Computed values

tetragonal Au₆PdCa in P4/mmm | DFT-r2SCAN | principal EFG component V_zz at the Ca site: -0.89 ×10²¹ V/m² | asymmetry parameter of the electric field gradient at Ca: 0.00 | modulus of the calcium nuclear quadrupole coupling e²Qq/h: 0.876 MHz | Ca NQR frequency ν_NQR (highest line): 0.188 MHz | asymmetry parameter of the electric field gradient at Pd: 0.00
Mn2PaO6 in I4/mmm | r2SCAN+U | luminous transmittance T_lum for a 10 nm thin film: 70 % | spectral width of the hyperbolic regime: 1.04 eV | average interband ε₂ between 800 and 2500 nm: 0.88
C16H20CoO10 in P-1 | r2SCAN+rVV10 | magnetic polarization J: 0.088 T
tetragonal NiMgLaGe₂ in P4/nmm | DFT-r2SCAN | CIELAB lightness L*: 77 | a* coordinate in CIELAB color space: -2 | CIELAB b* (+ yellow, − blue): 4 | colour coordinate C* (CIELAB): 5
trigonal Mg₂SrN₂ in P-3m1, Li_{Sr} defect, in the growth regime where the defect forms most readily | r2SCAN with HSE06 band edges (remark: further charges may be stable) | defect formation energy at mid-gap: 1.34 eV
orthorhombic ZnCaBaAs₂ (110) in Cmc2₁, thickness t = 4.2 Å | DFT-HSE06 | computed energy band gap: 1.78 eV
tetragonal Zn₃AuRh₂ in P4/mmm | DFT-r2SCAN | principal EFG component V_zz at the Rh site: 0.33 ×10²¹ V/m² | asymmetry parameter of the electric field gradient at Rh: 0.00
MnP-type ZrTe in Pnma, for T = 600 K | DFT-r2SCAN (remark: metallic, and in good metals electrons carry most of the heat; by r2SCAN, their part is 9.1 W/(m K) at 300 K; the lattice part leaves out scattering by electrons, so may be too high) | κ_L: 3.5 W/(m K) | lattice thermal conductivity κ_l in the absence of isotopic disorder: 3.5 W/(m K) | phonon thermal conductivity κ_ph in grains of size 100 nm: 2.7 W/(m K) | phonon thermal diffusivity: 2.1 mm²/s | isochoric heat capacity per unit volume: 1.65 MJ/(m³ K) | heat-capacity-weighted mean anharmonic linewidth relative to frequency (%): 1.6
Er2Zn17 in R-3m | DFT-r2SCAN | C_abs/V of a small sphere in water (400–700 nm): 8.7 μm²/μm³ | C_abs/V of a small sphere in water (700–1350 nm): 4.3 μm²/μm³
La6Sb3AsSe2 in C2/m, 121Sb Mössbauer spectrum | r2SCAN+rVV10 | mean IS (vs. InSb): 1.14 mm/s
orthorhombic CuSr₂O₃ in Immm, uniaxial ε_[001] = +2%, ε_⊥ = 0 | PET-MAD-S 1.6 (machine-learned potential) | frequency of the lowest Γ-point optical mode (negative values denote imaginary frequencies): 116.8 cm-1
tetragonal Bi₄Ba₈OF₂ in I4/mmm | r2SCAN+rVV10 | principal EFG component V_zz at the O site: 5.65 ×10²¹ V/m² | asymmetry parameter of the electric field gradient at O: 0.00 | modulus of the oxygen nuclear quadrupole coupling e²Qq/h: 3.50 MHz | O NQR frequency ν_NQR (highest line): 1.05 MHz | principal EFG component V_zz at the F site: -2.11 ×10²¹ V/m² | asymmetry parameter of the electric field gradient at F: 0.00